First-principles data

We ran HSE06 + spin-orbit coupling on Cu2HgSnSeS3 (Cm, no. 8) and found that its electron mass in the lightest direction is 0.099 m_e, its electron mass in the heaviest direction is 0.12 m_e, its electron density of states mass is 0.10 m_e, its effective density of conduction states at 300 K is 8.4e+17 per cm³, its hole mass is 0.83 m_e and its hole mass in the lightest direction is 0.71 m_e.